We ran PBE+D3(BJ) on Sn4SSe7 (Pm, monoclinic) and found that its unit cell volume (12 atoms) is 317.6 Å³.
We ran GGA-PBEsol on Mg2CdF6 (P4_2/mnm, tetragonal) and found that its unit cell volume is 221.9 Å³ and its number of atoms in the cell is 18.
We ran HISS on Pt5PbGe (P4/mmm, tetragonal) and found that its unit cell volume (7 atoms) is 115.7 Å³ and its volume per atom is 16.53 Å³.
We ran GGA-PBEsol on CrMoCN (P-3m1, trigonal) and found that its unit cell volume is 71.74 Å³ and its number of atoms in the cell is 8.
When hexagonal FeGe (P6/mmm) is calculated with GGA-PBEsol, the unit cell volume is 83.40 Å³ and the number of atoms in the cell is 6.
We ran HSE06 hybrid DFT on LaIrGa2 (Cmcm, orthorhombic) and found that its unit cell volume is 334.8 Å³, its number of atoms in the cell is 16 and its volume per atom is 20.93 Å³.
We ran r2SCAN+rVV10 on Rb3YCl6 (P4_2/m, tetragonal) and found that its unit cell volume (Z = 2) is 601.4 Å³.
We ran HSE06 hybrid DFT on Mg4NbS4O (Cm) and found that its unit cell volume is 319.6 Å³ and its number of formula units Z is 2.
When cubic SrCl2 is calculated with DFT-LDA, the unit cell volume (12 atoms) is 317.4 Å³ and the volume per atom is 26.45 Å³.
We ran r2SCAN meta-GGA on antifluorite K2Se and found that its unit cell volume is 453.9 Å³ and its number of formula units Z is 4.
We ran r2SCAN meta-GGA on Fr2In4O7 (P-31m, trigonal) and found that its unit cell volume (13 atoms) is 217.5 Å³.
We ran LAK on CuGaC4N4 (P-43m, cubic) and found that its unit cell volume (Z = 1) is 201.8 Å³ and its volume per atom is 20.18 Å³.
We ran N12 on SnGeSi2O8 (P2/m) and found that its unit cell volume is 108.6 Å³ and its number of formula units Z is 1.
We ran r2SCAN meta-GGA on Cu7Pb (I4/mmm) and found that its unit cell volume is 211.7 Å³ and its number of atoms in the cell is 16.
We ran r2SCAN+rVV10 on Ba4Sb2S9 (I-4, tetragonal) and found that its unit cell volume is 978.6 Å³, its number of formula units Z is 2 and its volume per atom is 32.62 Å³.
We ran r2SCAN+D4 on alpha-P4S4 and found that its unit cell volume is 749.4 Å³, its number of formula units Z is 4 and its volume per atom is 23.42 Å³.
When SnPbSi4Ge6 (Pm, monoclinic) is calculated with r2SCAN meta-GGA, the unit cell volume is 287.1 Å³ and the number of formula units Z is 1.
When AlCl2I (C2/m, monoclinic) is calculated with r2SCAN+D3(BJ), the unit cell volume (Z = 4) is 545.6 Å³.
We ran GGA-PBEsol on K6Ca4Mn10Sn3Sb7 (P4mm, tetragonal) and found that its unit cell volume (Z = 1) is 772.8 Å³.
We ran SevenNet-0 (machine-learned potential) on Ba2SnTiO6 (Fm-3m) and found that its unit cell volume (Z = 4) is 555.0 Å³.
We ran GGA-PBEsol on Pd7Al (I4/mmm, tetragonal) and found that its unit cell volume is 230.7 Å³, its number of formula units Z is 2 and its volume per atom is 14.42 Å³.
We ran HSE06 hybrid DFT on AlGaS2Te (P4_3, tetragonal) and found that its unit cell volume is 519.2 Å³, its number of formula units Z is 4 and its volume per atom is 25.96 Å³.
When Y2MgPd3Ge4 (P-4m2, tetragonal) is calculated with r2SCAN meta-GGA, the unit cell volume (Z = 1) is 186.9 Å³.
We ran r2SCAN meta-GGA on LiSrAs (Pnma) and found that its unit cell volume (12 atoms) is 278.5 Å³.
When MgNb2O6 (C2/m, monoclinic) is calculated with r2SCAN meta-GGA, the unit cell volume is 223.1 Å³ and the number of formula units Z is 2.
When Co2Fe3Sn3 (Pmmm, orthorhombic) is calculated with GGA-PBEsol, the unit cell volume is 111.1 Å³, the number of atoms in the cell is 8 and the volume per atom is 13.88 Å³.
We ran r2SCAN meta-GGA on BaPd2InGa (P4/nmm, tetragonal) and found that its unit cell volume is 231.3 Å³ and its number of atoms in the cell is 10.
We ran GGA-PBEsol on Ba3LaMg10Si6 (I4mm) and found that its unit cell volume is 966.6 Å³, its number of atoms in the cell is 40 and its volume per atom is 24.17 Å³.
When stannite Cu2HgSnSe4 is calculated with r2SCAN+SOC, the unit cell volume is 393.7 Å³ and the number of formula units Z is 2.
When TiCr2CN2 (P3m1, trigonal) is calculated with AM05, the unit cell volume is 50.55 Å³ and the number of formula units Z is 1.
When Sb4S3Te2Se (Pm, monoclinic) is calculated with r2SCAN+D3(BJ), the unit cell volume is 565.6 Å³ and the number of formula units Z is 2.
We ran r2SCAN+D4 on TaOI2 (C2/m, monoclinic) and found that its unit cell volume is 438.2 Å³ and its number of atoms in the cell is 16.